DFT results

| Crystal | Space group | Case | Functional | Remark | Result | lab value |
|---|---|---|---|---|---|---|
| RbCuHfTe3 | P21/m | - | r2SCAN+rVV10 | - | Bader partial charge averaged over Rb sites 0.79 e; Bader partial charge averaged over Cu sites 0.18 e; Bader partial charge averaged over Hf sites 1.85 e; Bader partial charge averaged over Te sites -0.94 e | - |
| orthorhombic Mg<sub>2</sub>InPN<sub>4</sub> | Pmn2<sub>1</sub>, #31 | - | hybrid DFT (HSE06) | - | net spin moment 0.0 μB/atom | - |
| hexagonal Zr<sub>4</sub>HfSiN<sub>2</sub> | P-6m2, #187 | -1.2% biaxial strain in the (0001) plane | HSE12s | - | calculated bandgap 0.0 eV | - |
| rhombohedral ordered Hf<sub>0.75</sub>Zr<sub>0.25</sub>Rh | R-3m, #166 | - | DFT (r2SCAN) | - | resistivity × MFP, worst axis 13.0 ×10⁻¹⁶ Ω m² | - |
| orthorhombic lead telluride (PbTe) | Cmcm, #63 | - | r2SCAN+rVV10 | - | energy above the ground-state hull 49 meV per atom; atomization energy per atom 3.24 eV atom⁻¹; calculated density 8.23 g/cc; DFT+SOC formation energy -0.358 eV atom⁻¹ | PbTe (Fm-3m): cohesive energy 465 kJ/mol (heats of formation), density 8.16 g/cm³ (300 K), formation enthalpy -70.3 kJ/mol |
| orthorhombic intermetallic Sr<sub>2</sub>CuZn | Amm2, #38 | - | DFT (r2SCAN) | - | formation energy -0.1 eV atom⁻¹ | - |
| orthorhombic Sr<sub>4</sub>CoSbO<sub>8</sub> | Cmmm, #65 | - | r2SCAN+U and HSE06 | has imaginary modes | ε<sub>∞</sub> 3.85; vibrational part of the static dielectric constant 15.7; n 1.96; Δn 0.108; R (below E<sub>g</sub>) 0.106; high-frequency polarizability α<sub>∞</sub> 22.9 Å³ per formula unit | - |
| monoclinic thallium tin fluoride (Tl<sub>2</sub>SnF<sub>4</sub>) | P2<sub>1</sub>/m, #11 | - | DFT (r2SCAN) | - | m<sub>e</sub>* 0.89 mₑ | - |
| hexagonal neodymium gold zinc silicide (Nd<sub>2</sub>AuZnSi<sub>2</sub>) | P-6m2, #187 | at 6 GPa | DFT-PBEsol | - | atomic volume 20 Å³ per atom | - |
| Al2AsBi | R3m | - | DFT (r2SCAN) | - | calculated density 5.141 g/cc; average nearest-neighbour interatomic distance 2.555 Å; unit-cell parameter a 4.251 Å; c lattice constant 41.83 Å; mean bond length between the Bi site and its 4 nearest neighbours 2.684 Å | - |
| tetragonal cerium nickel oxide (Ce<sub>3</sub>Ni<sub>2</sub>O<sub>6</sub>) | I4/mmm, #139 | - | hybrid DFT (HSE06) | doubtful: it includes the strain energy of another functional's geometry | formation energy -2.9 eV atom⁻¹ | - |
| rhombohedral bismuth indium selenide (BiInSe<sub>3</sub>) | R3m, #160 | - | r2SCAN+rVV10 | - | shear modulus 15 GPa; modulus of elasticity in tension 39 GPa | - |
| Lu<sub>3</sub>Ga<sub>5</sub>O<sub>12</sub> garnet | - | interstitial oxygen, in the growth that favours it most | r2SCAN with HSE06 band edges | - | defect formation energy at mid-gap 3.23 eV | - |
| Zr3N2F6 | P-62m | (0001) surface | DFT (r2SCAN) | - | specific surface energy 0.8 J/m^2 | - |
| Hf4GaGe | I422 | - | DFT (r2SCAN) | - | wavelength of the dip in R(λ) 480 nm; dip reflectivity R<sub>dip</sub> 42 % | - |
| BaSr4Ca | Amm2 | - | hybrid DFT (HSE06) | - | atomic volume 57 Å³ per atom | - |